Calculated properties

Formula  Symmetry  Method  Result
kesterite ZnCu2SiS4  #82  DFT-HSE06  volume of the unit cell (Z = 2) 293.1 Å³
PdTiSi  #189  DFT-PBEsol  unit cell volume (Z = 3) 130.6 Å³
Cu3RbSe2  #164  DFT (LDA)  conventional cell volume 147.7 Å³; number of atoms in the cell 6
GaInNb  #63  DFT-r2SCAN  volume of the conventional unit cell 220.5 Å³; number of atoms in the cell 12